Computed values

Calculations on rhombohedral Ba-Sr-Zn-Ga compound BaSrZnGa (R3m) with r2SCAN+rVV10 yield an energy above the ground-state hull of 15 meV per atom, an E_coh of 2.56 eV/atom, a DOS(EF) of 0.52 per eV per atom, a γ_band of 4.92 mJ/(mol K²) and a mass density of 4.14 g/cm3.
Calculations on monoclinic Cr-Mn-Ga compound CrMn₄Ga (C2/m) with DFT (r2SCAN) yield an energy above the ground-state hull of 34 meV per atom, an E_coh of 3.29 eV/atom, a DOS(EF) of 0.49 per eV per atom, a γ_band of 6.96 mJ/(mol K²) and a mass density of 6.49 g/cm3.
With DFT (r2SCAN), we obtain for hexagonal Y-Mg-Pd-Pt compound Y₃Mg₃PdPt₂ (P6̄2m) an energy above the ground-state hull of 2 meV per atom, an E_coh of 4.57 eV/atom, a DOS(EF) of 0.87 per eV per atom, a γ_band of 18.36 mJ/(mol K²), a mass density of 7.24 g/cm3 and a ΔHf (incl. SOC) of -0.897 eV/atom.
With DFT (r2SCAN), we obtain for orthorhombic Zr-Ti-Mn compound ZrTiMn (Imma) an energy above the ground-state hull of 10 meV per atom, an E_coh of 4.61 eV/atom, a DOS(EF) of 0.99 per eV per atom, a γ_band of 6.96 mJ/(mol K²) and a mass density of 5.89 g/cm3.
With DFT (r2SCAN), we obtain for Pd8Au2Te (C2/m) an energy above the ground-state hull of 6 meV per atom, an E_coh of 3.96 eV/atom, a DOS(EF) of 0.53 per eV per atom, a γ_band of 13.9 mJ/(mol K²), a mass density of 13.02 g/cm3 and a ΔHf (incl. SOC) of -0.148 eV/atom.
Calculations on cubic Mg-W-Pt compound MgWPt₆ (Fm3̄m) with DFT (r2SCAN) yield an energy above the ground-state hull of 12 meV per atom, an E_coh of 5.94 eV/atom, a DOS(EF) of 0.67 per eV per atom, a γ_band of 12.64 mJ/(mol K²), a mass density of 18.9 g/cm3 and a ΔHf (incl. SOC) of -0.450 eV/atom.
Calculations on cubic Cu-Zn compound CuZn₇ (Fm3̄m) with DFT (r2SCAN) yield an energy above the ground-state hull of 55 meV per atom, an E_coh of 1.77 eV/atom, a DOS(EF) of 0.30 per eV per atom, a γ_band of 5.68 mJ/(mol K²) and a mass density of 7.93 g/cm3.
With DFT (r2SCAN), we obtain for rhombohedral Pt-Cu-Zn compound PtCuZn₆ (R3̄m) an energy above the ground-state hull of 86 meV per atom, an E_coh of 2.49 eV/atom, a DOS(EF) of 0.22 per eV per atom, a γ_band of 4.16 mJ/(mol K²), a mass density of 9.93 g/cm3 and a ΔHf (incl. SOC) of -0.182 eV/atom.
With DFT (r2SCAN), we obtain for monoclinic Sc-Ru-Cu compound Sc₈RuCu₂ (C2/m) an energy above the ground-state hull of 0.0 meV per atom, an E_coh of 4.47 eV/atom, a DOS(EF) of 0.43 per eV per atom, a γ_band of 11.0 mJ/(mol K²) and a mass density of 4.39 g/cm3.
With r2SCAN+rVV10, we obtain for trigonal magnesium titanium sulfide MgTi₃S₆ (P3̄m1) an energy above the ground-state hull of 99 meV per atom, an E_coh of 5.03 eV/atom, a DOS(EF) of 0.29 per eV per atom, a γ_band of 6.8 mJ/(mol K²) and a mass density of 3.24 g/cm3.
With DFT (r2SCAN), we obtain for BaPd3H6 (R3) an energy above the ground-state hull of 21 meV per atom, an E_coh of 3.14 eV/atom, a DOS(EF) of 0.20 per eV per atom, a γ_band of 4.7 mJ/(mol K²) and a mass density of 6.38 g/cm3.
With DFT (r2SCAN), we obtain for hexagonal Mg-Au-Al compound Mg₆AuAl₂ (P6̄2m) an energy above the ground-state hull of 34 meV per atom, an E_coh of 2.49 eV/atom, a DOS(EF) of 0.38 per eV per atom, a γ_band of 8.10 mJ/(mol K²), a mass density of 3.67 g/cm3 and a ΔHf (incl. SOC) of -0.175 eV/atom.
With DFT (r2SCAN), we obtain for hexagonal La₂Pd₂GeBi (P6̄m2) an energy above the ground-state hull of 81 meV per atom, an E_coh of 4.68 eV/atom, a DOS(EF) of 0.58 per eV per atom, a γ_band of 8.16 mJ/(mol K²), a mass density of 8.48 g/cm3 and a ΔHf (incl. SOC) of -0.967 eV/atom.
Calculations on tetragonal Mn-Pd-Ga compound Mn₃Pd₁₂Ga (P4/mmm) with DFT (r2SCAN) yield an energy above the ground-state hull of 17 meV per atom, an E_coh of 4.24 eV/atom, a DOS(EF) of 0.88 per eV per atom, a γ_band of 33.0 mJ/(mol K²) and a mass density of 10.6 g/cm3.
Calculations on tetragonal La-Cu-Au-Al compound La₂CuAuAl₆ (P4mm) with DFT (r2SCAN) yield an energy above the ground-state hull of 2 meV per atom, an E_coh of 4.29 eV/atom, a DOS(EF) of 0.25 per eV per atom, a γ_band of 5.8 mJ/(mol K²), a mass density of 5.75 g/cm3 and a ΔHf (incl. SOC) of -0.627 eV/atom.
Calculations on triclinic Zn-Ga-Al compound Zn₂Ga₄Al₅ (P1̄) with DFT (r2SCAN) yield an energy above the ground-state hull of 93 meV per atom, an E_coh of 2.84 eV/atom, a DOS(EF) of 0.32 per eV per atom, a γ_band of 8.4 mJ/(mol K²) and a mass density of 4.91 g/cm3.
With DFT (r2SCAN), we obtain for hexagonal Zr-Ti-Zn compound Zr₂TiZn₆ (P6/mmm) an energy above the ground-state hull of 61 meV per atom, an E_coh of 3.05 eV/atom, a DOS(EF) of 0.68 per eV per atom, a γ_band of 14.49 mJ/(mol K²) and a mass density of 7.02 g/cm3.
Calculations on ZrTi2Al4 (I4/mmm) with DFT (r2SCAN) yield an energy above the ground-state hull of 31 meV per atom, an E_coh of 4.69 eV/atom, a DOS(EF) of 0.54 per eV per atom, a γ_band of 8.82 mJ/(mol K²) and a mass density of 4.07 g/cm3.
With DFT (r2SCAN), we obtain for Mg2TiIr5Si2 (P4/mbm) an energy above the ground-state hull of 92 meV per atom, an E_coh of 5.99 eV/atom, a DOS(EF) of 0.24 per eV per atom, a γ_band of 5.7 mJ/(mol K²), a mass density of 12.38 g/cm3 and a ΔHf (incl. SOC) of -0.661 eV/atom.
Calculations on hexagonal Dy-V-Sn compound DyV₆Sn₆ (P6/mmm) with DFT (r2SCAN) (remark: 4f levels left out) yield an energy above the ground-state hull of 5 meV per atom, a DOS(EF) of 0.31 per eV per atom, a γ_band of 9.4 mJ/(mol K²), a mass density of 8.20 g/cm3 and a ΔHf (incl. SOC) of -0.260 eV/atom.
With DFT (r2SCAN), we obtain for tetragonal Ti-V-Cr compound TiV₄Cr (P4/mmm) an energy above the ground-state hull of 35 meV per atom, an E_coh of 4.45 eV/atom, a DOS(EF) of 0.99 per eV per atom, a γ_band of 14.04 mJ/(mol K²) and a mass density of 5.96 g/cm3.
With r2SCAN+rVV10, we obtain for monoclinic HgGeSe (P2₁/m) an energy above the ground-state hull of 70 meV per atom, an E_coh of 2.60 eV/atom, a DOS(EF) of 0.09 per eV per atom, a γ_band of 0.66 mJ/(mol K²), a mass density of 8.02 g/cm3 and a ΔHf (incl. SOC) of -0.098 eV/atom.
Calculations on tetragonal Ca-Ag-In compound Ca₂Ag₂In (P4/mbm) with DFT (r2SCAN) yield an energy above the ground-state hull of 38 meV per atom, an E_coh of 2.84 eV/atom, a DOS(EF) of 0.52 per eV per atom, a γ_band of 6.15 mJ/(mol K²) and a mass density of 5.43 g/cm3.
With DFT (r2SCAN), we obtain for tetragonal copper gallium silicide Cu₇GaSi₂ (I4/mmm) an energy above the ground-state hull of 75 meV per atom, an E_coh of 3.95 eV/atom, a DOS(EF) of 0.27 per eV per atom, a γ_band of 6.4 mJ/(mol K²) and a mass density of 7.23 g/cm3.
Calculations on tetragonal platinum indium telluride Pt₅InTe (P4/mmm) with DFT (r2SCAN) yield an energy above the ground-state hull of 73 meV per atom, an E_coh of 5.01 eV/atom, a DOS(EF) of 0.44 per eV per atom, a γ_band of 7.21 mJ/(mol K²), a mass density of 16.29 g/cm3 and a ΔHf (incl. SOC) of -0.232 eV/atom.
With DFT (r2SCAN), we obtain for monoclinic Y-Rh-Ga compound Y₂RhGa₃ (Cm) an energy above the ground-state hull of 37 meV per atom, an E_coh of 4.53 eV/atom, a DOS(EF) of 0.58 per eV per atom, a γ_band of 8.22 mJ/(mol K²) and a mass density of 6.89 g/cm3.
Calculations on Ba2Cu2In (Cmmm) with DFT (r2SCAN) yield an energy above the ground-state hull of 97 meV per atom, an E_coh of 3.02 eV/atom, a DOS(EF) of 0.62 per eV per atom, a γ_band of 7.30 mJ/(mol K²) and a mass density of 5.76 g/cm3.
Calculations on orthorhombic Ti-Pd-Pt compound TiPd₂Pt (Amm2) with DFT (r2SCAN) yield an energy above the ground-state hull of 15 meV per atom, an E_coh of 5.40 eV/atom, a DOS(EF) of 0.28 per eV per atom, a γ_band of 2.64 mJ/(mol K²), a mass density of 12.74 g/cm3 and a ΔHf (incl. SOC) of -0.751 eV/atom.
With DFT (r2SCAN), we obtain for Zr3NiAl3Si2 (P-62m) an energy above the ground-state hull of 44 meV per atom, an E_coh of 5.40 eV/atom, a DOS(EF) of 0.56 per eV per atom, a γ_band of 11.88 mJ/(mol K²) and a mass density of 5.28 g/cm3.
With DFT (r2SCAN), we obtain for YNb2Ge2 (I4/mmm) an energy above the ground-state hull of 57 meV per atom, an E_coh of 5.64 eV/atom, a DOS(EF) of 0.31 per eV per atom, a γ_band of 3.65 mJ/(mol K²) and a mass density of 7.13 g/cm3.
With DFT (r2SCAN), we obtain for orthorhombic Ti-Ga compound Ti₃Ga (Pmmn) an energy above the ground-state hull of 3 meV per atom, an E_coh of 4.57 eV/atom, a DOS(EF) of 0.67 per eV per atom, a γ_band of 6.28 mJ/(mol K²) and a mass density of 5.45 g/cm3.
Calculations on Pd2InSi (Pmmn) with DFT (r2SCAN) yield an energy above the ground-state hull of 49 meV per atom, an E_coh of 4.35 eV/atom, a DOS(EF) of 0.28 per eV per atom, a γ_band of 2.64 mJ/(mol K²) and a mass density of 8.46 g/cm3.